Simulation summary

Formula  Symmetry  Functional  Result
orthorhombic AlCo2Gd2  Immm  time-dependent r2SCAN  energy loss at the strongest EEL peak by time-dependent density functional theory 14.9 eV
Pr2MgNi2  P4/mbm  r²SCAN  rms vibrational amplitude of praseodymium in the c direction at 298 K 0.098 Å; root mean square atomic displacement (Pr, ⊥ c, 298 K) 0.100 Å; rms vibrational amplitude of magnesium in the c direction at 298 K 0.119 Å; root mean square atomic displacement (Mg, ⊥ c, 298 K) 0.116 Å; rms vibrational amplitude of nickel in the c direction at 298 K 0.116 Å; root mean square atomic displacement (Ni, ⊥ c, 298 K) 0.129 Å
Ca3Pd2Au2  C2/m  r²SCAN  ΔEf -0.69 eV atom⁻¹
orthorhombic AlNiPt2Zn2Zr3  Amm2  r²SCAN  bare Drude plasma energy 3.44 eV; lowest unscreened intraband plasma energy over electric-field directions 1.93 eV; lowest plasmon energy ħω_pl 14.66 eV; −Re(ε)/Im(ε) at a wavelength of 633 nm 0.04; solar absorptivity of the opaque material 42 %; visible light transmittance of a 10 nm film 19 %